Task: estimate the HSEsol result for Cu2ZnSi2 (space group C2/m) (under biaxial strain of +2% in the (001) plane, other dimensions fixed).
Answer: calculated bandgap 0.00 eV

Task: estimate the DFT-HSE06 result for Rb2EuMgSb2 (space group P-4m2).
Answer: calculated bandgap 1.49 eV

Q: What does PBEsol+DMFT give for the Ta3W4Mo2(0001) surface (space group P-3m1) (16.5 Å thick film)?
A: The calculated bandgap is 0.00 eV.

Task: estimate the DFT-PBEsol result for In3GaAlN5 (space group R3m) (remark: doubtful: the gap is so narrow that the bands may be crossed or inverted).
Answer: calculated bandgap 0.14 eV

Task: estimate the DFT-HSE06 result for In2Ga3Al2Sb7 (space group R3m).
Answer: calculated bandgap 0.44 eV

Task: estimate the r2SCAN+U result for Na3LiZnFeO6 (space group C2).
Answer: calculated bandgap 0.42 eV

Task: estimate the CAM-B3LYP result for Cd3Hg2S5 (space group R3m) (-2% uniaxial strain along [0001]).
Answer: calculated bandgap 3.62 eV

Q: What does DFT-HSE06 give for sinoite (disilicon dinitride oxide) ([001] axis strained uniaxially by -0.5%)?
A: The calculated bandgap is 6.60 eV.

Task: estimate the DD-r2SCANH with spin-orbit coupling result for AgIn3As2S2 (space group P-4m2).
Answer: calculated bandgap 0.65 eV

Q: What does DFT-HSE06 give for CsPuSF2 (space group Cmcm)?
A: The calculated bandgap is 1.04 eV.

Q: What does DFT-HSE06 give for RbInBiH (space group R3m)?
A: The calculated bandgap is 0.47 eV.

Q: What does HSE03 give for the K3InBr4(100) surface (space group I4/mmm) (9.8 Å thick film)?
A: The calculated bandgap is 3.28 eV.